Simulation summary

* CdI2-type HfS$_{2}$, O at the S position (O$_{S}$), in the growth environment that most promotes this defect: r2SCAN+rVV10 with HSE06 band edges ΔE$_{f}$(q = 0) with the Fermi energy at the VBM 0.56 eV
* Ag$_{6}$TaVS$_{8}$ (P$\bar{4}$m2): r2SCAN+rVV10 298 K rms displacement ⟨u_c²⟩^(1/2) of sulfur atoms 0.149 Å, S RMS displacement ⊥ c at 298 K 0.150 Å
* non-crystalline Al₀.₇₇Hf₀.₁₇Sr₀.₀₆O₁.₄N₀.₁₁: r2SCAN+rVV10 (remark: a learned potential made the glass) harmonic lattice specific heat C$_{V}$ at 100 K 0.174 kJ/(kg K), harmonic lattice specific heat C$_{V}$ at 150 K 0.285 kJ/(kg K), harmonic lattice specific heat C$_{V}$ at 200 K 0.382 kJ/(kg K), harmonic lattice specific heat C$_{V}$ at 250 K 0.460 kJ/(kg K), harmonic lattice specific heat C$_{V}$ at 300 K 0.522 kJ/(kg K), harmonic lattice specific heat C$_{V}$ at 400 K 0.606 kJ/(kg K)
* Tl$_{2}$MnScO$_{6}$ (P1): DFT-r2SCAN effective electron mass at 7° to the [111] direction 0.41 m0, effective electron mass at 6° to the [10$\bar{1}$] direction 0.42 m0, effective electron mass at 18° to the [1$\bar{1}$1] direction 0.62 m0
* Sr$_{3}$Ag$_{2}$Sb$_{3}$ (Cmcm): r2SCAN+rVV10 strontium 4d density of states at the Fermi energy per eV per strontium atom 0.18, silver 4d density of states at the Fermi energy per eV per silver atom 0.059, antimony 5s density of states at the Fermi energy per eV per antimony atom 0.026, antimony 5p density of states at the Fermi energy per eV per antimony atom 0.43
* Pt(111) [Fm$\bar{3}$m]/Mg$_{2}$PN$_{3}$(100) [Cmc2$_{1}$] interface: r2SCAN+rVV10 shortest nearest-neighbour distance across the interface 2.23 Å, interface dipole (ID) 3.19 eV
* La$_{12}$Co$_{6}$Ga (Im$\bar{3}$): DFT-r2SCAN ΔH$_{f}$ -0.06 eV per atom
* HgMnTe$_{3}$O$_{12}$ (P2$_{1}$/c): r2SCAN+U ρ 5.87 g/cm3, E$_{compound}$ − E$_{competing}$ phases 36 meV per atom
* ZrO$_{2}$(111) [Fm$\bar{3}$m] (distorted by relaxation)/Pd(111) [Fm$\bar{3}$m] interface: r2SCAN+rVV10 (remark: this method missed its lab check) out-of-plane static dielectric constant of the film material (bulk value) 37.8, electronic contribution to the film material's bulk dielectric constant along the normal 5.33
* Zr$_{2}$Co$_{3}$Ni$_{4}$ (Fmmm): DFT-r2SCAN worst-axis ρ$_{0λ}$ 17.4 ×10⁻¹⁶ Ω m², current spin polarization 12 %
* K$_{4}$OsO$_{4}$ (C2/m): DFT-r2SCAN m*$_{DOS}$ (electrons) 9.3 m0, effective DOS N$_{c}$ (T = 300 K) 7.1e+20 cm⁻³, energy difference from the first conduction band to the next with the same spin 0.56 eV, hole eff. mass 36 m0, hole DOS mass m$_{dh}$ 17 m0, N$_{V}$ (300 K) 1.7e+21 cm⁻³
* La2Mo3O12 (C2/c): DFT-r2SCAN EFG V$_{zz}$ (La) -7.31 ×10²¹ V/m², (V$_{xx}$ − V$_{yy}$)/V$_{zz}$ at the La site 0.36, abs(C$_{Q}$) for La 36.4 MHz, highest zero-field quadrupole resonance frequency of the La nuclei 7.70 MHz
* Pd$_{8}$In$_{2}$As (P4/mmm): DFT-r2SCAN unscreened intraband plasma energy 3.91 eV, lowest principal unscreened plasma frequency 3.41 eV, plasmonic quality factor −ε$_{1}$/ε$_{2}$ at 633 nm 0.48, solar absorptance at zero transmittance 36 %, T$_{lum}$ (film thickness 10 nm) 22 %, hyperbolic window width 0.00 eV
* Sc7Al3 (Immm): DFT-PBEsol atomic volume 20.9 A^3/atom
* Ag$_{2}$PdP$_{2}$O$_{7}$ (C2/c): DFT-r2SCAN F$_{vib}$ including zero-point energy at 50 K 79 meV per atom, F$_{vib}$ including zero-point energy at 100 K 76 meV per atom, F$_{vib}$ including zero-point energy at 200 K 63 meV per atom, F$_{vib}$ including zero-point energy at 298 K 43 meV per atom, F$_{vib}$ including zero-point energy at 600 K -52 meV per atom, F$_{vib}$ including zero-point energy at 1000 K -230 meV per atom
* Fr$_{2}$P$_{3}$ (Fmmm): r2SCAN+rVV10 m*$_{DOS}$ (electrons) 0.62 m0, effective DOS N$_{c}$ (T = 300 K) 1.2e+19 cm⁻³, energy of the next conduction band above the lowest one 0.52 eV, hole eff. mass 0.94 m0, hole DOS mass m$_{dh}$ 1.2 m0, N$_{V}$ (300 K) 3.2e+19 cm⁻³